Calculations on the (010) surface of Mo3CoNi2Si3 (Imm2) (4.0 Å film) with HSE06 yield a work function φ of 4.75 eV.

With r²SCAN, we obtain for CrRhSnO6 (001) (P4_2nm) (terminated by half a plane of SnO2 over RhO2) a work function φ of 5.35 eV.

Calculations on TiTa6Mo5 (110) (P4/mmm) with r2SCAN+rVV10 yield a work function φ of 4.81 eV.

With r²SCAN, we obtain for NiSi3P2 (102) (P1) (terminated by 3 Si over Si) a work function φ of 4.67 eV.

Calculations on the (100) surface of K2BiIrO6 (Fm-3m) with r²SCAN yield a work function φ of 3.83 eV.

Calculations on V6SiSb (100) (Pm-3) (terminated by V over V2Si) with r²SCAN yield a work function φ of 3.80 eV.

With r²SCAN, we obtain for Hf6Os4Au3 (001) (I4/mmm) a work function φ of 4.75 eV.

With r²SCAN, we obtain for Y3Mg2Au3In (011) (Amm2) (terminated by In over Au) a work function φ of 4.19 eV.